Formula & Space group & Theory & Remark & M_tot per f.u. [μB] \\
\hline
LiBa₂In₃ & Cm & r2SCAN+rVV10 & the magnetic order is undecided & 0.56 \\
Mn₃Si & I4/mmm & r²SCAN & - & 1.09 \\
Co₂FeSi & Fm3̄m & r2SCAN+SOC & - & 5.97 \\
Cs₂Hf₂Te₅ & C2/m & r2SCAN+rVV10 & - & 0.00 \\
H₄FeMnO₄ & P2/m & LDA & not the ground state & 9.0 \\
Li₈Ta₇MoO₂₄ & Cm & r²SCAN & the magnetic order is undecided & 1.00 \\
Cu2SiSe3 & Cc & HSEsol & - & 0.00 \\
CoRuAl₂ & Fm3̄m & r²SCAN & - & 0.00 \\
Rb₂MoF₆ & P3̄m1 & HSE12s & - & 2.00 \\
Ti₄CO₅ & C2 & r²SCAN & - & 0.00 \\
MnRuNiGa & F4̄3m & OFR2 & - & 4.04 \\
BaCaHfO₄ & Pnma & HSE & - & 0.00 \\